When cubic Er1 P1 Pt1 [F-43m, No. 216] is calculated with DFT-PBEsol, the unit cell volume is 238.6 Å³ and the number of atoms in the cell is 12.

When monoclinic Al2 Co1 Ru1 [P2_1, No. 4] is calculated with DFT (LDA), the unit cell volume is 100.3 Å³ and the number of atoms in the cell is 8.

When tetragonal O4 Th1 Ti1 [I4_1/a, No. 88] is calculated with DFT-r2SCAN, the volume of the unit cell (Z = 4) is 314.2 Å³.

We ran DFT-PBEsol on orthorhombic Ge1 Ni3 S4 [Pmm2, No. 25] and found that its unit cell volume is 130.7 Å³, its number of formula units Z is 1 and its volume per atom is 16.33 Å³.

We ran DFT-PBE on cubic Cu1 O6 Sr2 Ta1 [Fm-3m, No. 225] and found that its cell volume is 505.2 Å³ and its number of atoms in the cell is 40.

We ran r2SCANh on cubic perovskite PbZrO3 and found that its unit cell volume (5 atoms) is 71.45 Å³ and its volume per atom is 14.29 Å³.

We ran DFT-PBE on cubic Fe1 Ta2 Tc1 [Fm-3m, No. 225] and found that its volume of the conventional unit cell (16 atoms) is 245.6 Å³.

We ran DFT (LDA) on monoclinic LaTaO4 and found that its cell volume V (Z = 4) is 314.3 Å³ and its volume per atom is 13.09 Å³.

When hexagonal Ag3 Ba1 Mg2 [P6/mmm, No. 191] is calculated with DFT-r2SCAN, the unit cell volume is 144.0 Å³ and the number of formula units Z is 1.

When Cs5Bi2 [Ibam] is calculated with DFT-r2SCAN, the volume of the unit cell (Z = 4) is 1583 Å³ and the volume per atom is 56.53 Å³.

We ran PET-OMAD-S+D3(BJ) (machine-learned potential) on K4BrCl3 [Imm2] and found that its volume of the unit cell is 592.5 Å³, its number of atoms in the cell is 16 and its volume per atom is 37.03 Å³.

We ran MACE-MPA-0 (machine-learned potential) on trigonal Se1 Te5 Zn6 [P3m1, No. 156] and found that its cell volume (12 atoms) is 345.9 Å³.

When rutile SnO2 [P42/mnm] is calculated with DFT-HSE06, the unit-cell volume (Z = 2) is 72.12 Å³ and the volume per atom is 12.02 Å³.

We ran DFT-r2SCAN on LiCaAs [P-6m2] and found that its cell volume V is 64.50 Å³ and its number of formula units Z is 1.

We ran PET-OMAD-S (machine-learned potential) on hexagonal Pb1 Se1 [P6_3/mmc, No. 194] and found that its conventional cell volume is 115.3 Å³ and its number of atoms in the cell is 4.

We ran PET-MAD-S 1.6 (machine-learned potential) on orthorhombic As1 In6 P5 [C222, No. 21] and found that its cell volume is 627.7 Å³, its number of atoms in the cell is 24 and its volume per atom is 26.16 Å³.